DFT results

According to r²SCAN, the (131) facet of zirconium nickel silicide Zr₂Ni₃Si₄ (#64) (spin polarisation off) has a surface energy per unit area of 2.00 J m-2.
According to r²SCAN, the (001) facet of titanium tin antimonide TiSnSb (#70) has a surface energy per unit area of 0.99 J m-2.